At the DFT (r2SCAN) level, GdNi₂O₄ [Fd-3m] shows an energy above hull (E_hull) of 197 meV atom⁻¹, a cohesive energy per atom of 5.42 eV atom⁻¹, a N(E_F) of 0.56 per eV per atom, a bare electronic specific heat coefficient γ of 9.24 mJ/(mol K²) and a mass density of 6.88 g/cm³.

According to DFT (r2SCAN), AsCo₆MgP₃ [Amm2] has an energy above hull (E_hull) of 49 meV atom⁻¹, a cohesive energy per atom of 4.37 eV atom⁻¹, a N(E_F) of 0.40 per eV per atom, a bare electronic specific heat coefficient γ of 10.4 mJ/(mol K²) and a mass density of 7.14 g/cm³.

According to PBEsol+DMFT, NbSn₄Ta [I422] has an electronic specific heat coefficient C_el/T of 9.024 mJ/(mol K²).

According to r2SCAN+U, Cu₃FeLa₂O₁₀Sr₂ [Pbam] has an energy above hull (E_hull) of 5 meV atom⁻¹, a N(E_F) of 0.15 per eV per atom, a bare electronic specific heat coefficient γ of 6.5 mJ/(mol K²) and a mass density of 6.32 g/cm³.

According to DFT (r2SCAN), B2 LaMg [Pm-3m] has a phonon entropy S_ph(50 K) of 14.6 J/(mol K), a phonon entropy S_ph(100 K) of 35.4 J/(mol K), a phonon entropy S_ph(200 K) of 64.8 J/(mol K), a phonon entropy S_ph(298 K) of 83.6 J/(mol K), a phonon entropy S_ph(600 K) of 117.8 J/(mol K) and a phonon entropy S_ph(1000 K) of 143.0 J/(mol K). In the lab, LaMg (Pm-3m) shows a standard entropy of 22.35 cal/(mol K) (298 K).

According to DFT (r2SCAN), Au₆SbSn [I4/mmm] has an energy above hull (E_hull) of 75 meV atom⁻¹, a cohesive energy per atom of 3.26 eV atom⁻¹, a N(E_F) of 0.19 per eV per atom, a bare electronic specific heat coefficient γ of 3.60 mJ/(mol K²), a mass density of 15.13 g/cm³ and a formation enthalpy with spin-orbit coupling of 0.037 eV atom⁻¹.

According to r2SCAN+rVV10, Tl3BiSn2Te6 [C2/m] has an energy above hull (E_hull) of 22 meV atom⁻¹, a cohesive energy per atom of 2.93 eV atom⁻¹, a N(E_F) of 0.51 per eV per atom, a bare electronic specific heat coefficient γ of 14.3 mJ/(mol K²), a mass density of 7.65 g/cm³ and a formation enthalpy with spin-orbit coupling of -0.257 eV atom⁻¹.

According to DFT (r2SCAN), O₆Si₂Sn [C2/c] has a phonon entropy S_ph(50 K) of 6.3 J/(mol K), a phonon entropy S_ph(100 K) of 27.9 J/(mol K), a phonon entropy S_ph(200 K) of 81.0 J/(mol K), a phonon entropy S_ph(298 K) of 131.4 J/(mol K), a phonon entropy S_ph(600 K) of 250.2 J/(mol K) and a phonon entropy S_ph(1000 K) of 354.6 J/(mol K).

According to r2SCAN+rVV10, Al₄GaSb₅ [Imm2] has a phonon entropy S_ph(50 K) of 47 J/(mol K), a phonon entropy S_ph(100 K) of 122 J/(mol K), a phonon entropy S_ph(200 K) of 246 J/(mol K), a phonon entropy S_ph(298 K) of 333 J/(mol K), a phonon entropy S_ph(600 K) of 500 J/(mol K) and a phonon entropy S_ph(1000 K) of 625 J/(mol K).

According to PBEsol+DMFT, Ag₄Al₅Ni [P3m1] has an electronic specific heat coefficient C_el/T of 7.72 mJ/(mol K²).

According to DFT (r2SCAN), Al₆PdRu₅ [Immm] has an energy above hull (E_hull) of 2 meV atom⁻¹, a cohesive energy per atom of 5.56 eV atom⁻¹, a N(E_F) of 0.61 per eV per atom, a bare electronic specific heat coefficient γ of 17.2 mJ/(mol K²) and a mass density of 8.02 g/cm³.

According to r2SCAN+rVV10, InSc₂Te₄ [Cmcm] has an energy above hull (E_hull) of 85 meV atom⁻¹, a cohesive energy per atom of 4.08 eV atom⁻¹, a N(E_F) of 0.18 per eV per atom, a bare electronic specific heat coefficient γ of 3.01 mJ/(mol K²), a mass density of 5.79 g/cm³ and a formation enthalpy with spin-orbit coupling of -1.064 eV atom⁻¹.

According to DFT (r2SCAN), Fe₂Sc₆Si [Immm] has an energy above hull (E_hull) of 98 meV atom⁻¹, a cohesive energy per atom of 4.44 eV atom⁻¹, a N(E_F) of 0.72 per eV per atom, a bare electronic specific heat coefficient γ of 15.21 mJ/(mol K²) and a mass density of 3.83 g/cm³.

At the DFT (r2SCAN) level, CuYZn [P-6m2] shows an energy above hull (E_hull) of 21 meV atom⁻¹, a cohesive energy per atom of 3.49 eV atom⁻¹, a N(E_F) of 0.74 per eV per atom, a bare electronic specific heat coefficient γ of 5.25 mJ/(mol K²) and a mass density of 6.28 g/cm³.

At the DFT (r2SCAN) level, Bi2ZnO6 [P42/mnm] shows an energy above hull (E_hull) of 48 meV atom⁻¹, a cohesive energy per atom of 3.62 eV atom⁻¹, a N(E_F) of 0.04 per eV per atom, a bare electronic specific heat coefficient γ of 0.81 mJ/(mol K²), a mass density of 8.35 g/cm³ and a formation enthalpy with spin-orbit coupling of -0.947 eV atom⁻¹.

According to DFT (PBEsol), CdHf₃N₄ [Pm-3m] has a lowest optical phonon frequency at Γ (imaginary shown as negative) of 107.9 cm-1, a mean linear thermal expansivity at room temperature of 6.909 ppm/K, an overall Grueneisen parameter (T = 300 K) of 1.879, a C_P(T = 300 K) of 163.04 J/(mol K) and an entropy at 298.15 K of 183.84 J/(mol K).

According to DFT (r2SCAN), Ca₂La₂Zn₃ [R-3m] has an energy above hull (E_hull) of 69 meV atom⁻¹, a cohesive energy per atom of 2.56 eV atom⁻¹, a N(E_F) of 0.56 per eV per atom, a bare electronic specific heat coefficient γ of 9.17 mJ/(mol K²) and a mass density of 4.59 g/cm³.

At the PBEsol+DMFT level, Cu₂Ni₂Zn [R-3m] shows an electronic specific heat coefficient C_el/T of 24.265 mJ/(mol K²).

At the r2SCAN+rVV10 level, Y8GeTe4Se3 [R-3m] shows an energy above hull (E_hull) of 13 meV atom⁻¹, a cohesive energy per atom of 5.30 eV atom⁻¹, a N(E_F) of 0.40 per eV per atom, a bare electronic specific heat coefficient γ of 15.2 mJ/(mol K²), a mass density of 5.99 g/cm³ and a formation enthalpy with spin-orbit coupling of -1.740 eV atom⁻¹.

According to r2SCAN+rVV10, Tl2AuSn3S8 [R3m] has an energy above hull (E_hull) of 115 meV atom⁻¹, a cohesive energy per atom of 3.46 eV atom⁻¹, a N(E_F) of 0.33 per eV per atom, a bare electronic specific heat coefficient γ of 10.8 mJ/(mol K²), a mass density of 5.23 g/cm³ and a formation enthalpy with spin-orbit coupling of -0.324 eV atom⁻¹.

According to DFT (r2SCAN), palladium selenite (PdSeO₃) [Pnma] has a constant-volume heat capacity (Cv, 50 K) of 19.5 J/(mol K), a constant-volume heat capacity (Cv, 100 K) of 44.5 J/(mol K), a constant-volume heat capacity (Cv, 200 K) of 77.0 J/(mol K), a constant-volume heat capacity (Cv, 298 K) of 95.0 J/(mol K), a constant-volume heat capacity (Cv, 600 K) of 115.0 J/(mol K) and a constant-volume heat capacity (Cv, 1000 K) of 121.0 J/(mol K).

According to PBEsol+DMFT, WC-type ruthenium monoboride (RuB) has an electronic specific heat coefficient C_el/T of 1.370 mJ/(mol K²).

According to r2SCAN+U, AcBa₃Mn₂O₈ [Amm2] has an energy above hull (E_hull) of 0.0 meV atom⁻¹, a N(E_F) of 0.04 per eV per atom, a bare electronic specific heat coefficient γ of 1.3 mJ/(mol K²), a mass density of 7.01 g/cm³ and a formation enthalpy with spin-orbit coupling of -2.832 eV atom⁻¹.

According to r2SCAN+U, MnOF2 [P21/c] has a constant-volume heat capacity (Cv, 50 K) of 19.2 J/(mol K), a constant-volume heat capacity (Cv, 100 K) of 46.0 J/(mol K), a constant-volume heat capacity (Cv, 200 K) of 74.0 J/(mol K), a constant-volume heat capacity (Cv, 298 K) of 84.8 J/(mol K), a constant-volume heat capacity (Cv, 600 K) of 94.4 J/(mol K) and a constant-volume heat capacity (Cv, 1000 K) of 97.6 J/(mol K).